Simulation summary

At the r2SCAN+rVV10 level, Sr5Bi2OS [P4/mmm] shows a ΔHf of -1.83 eV atom⁻¹.

According to r2SCAN shifted to the HSE06 gap, Zn2CaRb2O4 [C2/m, no. 12] has a static refractive index n(0) of 1.80, an optical dielectric constant of 3.23, a refractive index at 589 nm of 1.84, an optical birefringence (λ → ∞) of 0.050, a birefringence (λ = 589 nm) of 0.054 and an Abbe's number of 27.

At the r2SCAN level, RhAuGa4 [Imma] shows an unscreened plasma energy of the conduction electrons of 6.36 eV, a lowest bare plasma energy over all polarisations of 5.98 eV, a lowest plasmon frequency of 14.73 eV, a quasi-static Q_LSPR (−ε1/ε2) at 633 nm of 1.1, an opaque-surface solar absorptance α_sol of 28 % and a daylight transmission at 10 nm thickness of 39 %.

According to r2SCAN, GaInSrF6 [P312, no. 149] has an avg. Bader vol. (Sr) of 18.0 Å3, an avg. Bader vol. (In) of 31.4 Å3, an avg. Bader vol. (Ga) of 6.5 Å3 and an avg. Bader vol. (F) of 17.1 Å3.

At the r2SCAN+rVV10 with HSE06 band edges level, an orthorhombic Ca2SiO4 (100)/wurtzite-stannite Cu2MgSiSe4 (110) heterostructure shows a valence band step from Cu2MgSiSe4 to Ca2SiO4 of -2.43 eV and a conduction band step from Cu2MgSiSe4 to Ca2SiO4 of 1.38 eV.

At the r2SCAN+rVV10 level, ErSI [Pmmn] shows an EFG Vzz (S) of -0.46 ×10²¹ V/m², a S quadrupolar asymmetry parameter ηQ of 0.79, a size of the S NMR quadrupolar coupling CQ of 0.775 MHz, a maximum sulfur nuclear quadrupole resonance (NQR) frequency of 0.426 MHz, an EFG Vzz (I) of -11.8 ×10²¹ V/m² and an I quadrupolar asymmetry parameter ηQ of 0.15.

According to HSE06, a Li–Ag defect pair (LiZn–AgZn) in wurtzite zinc oxide [P63mc, no. 186] (remark: shallow levels aren't counted) has a highest stable charge state of 0 e and a lowest charge at which the defect is stable of -2 e.

According to r2SCAN, Sr2CN2Cl2 [C2/m, no. 12] has a modulus of elasticity in shear of 18.9 GPa, an elastic modulus (E) of 50.0 GPa, a ν of 0.32, a ρ_calc of 3.20 g/cm³, a bulk modulus B of 45.0 GPa and a universal elastic anisotropy index of 0.64.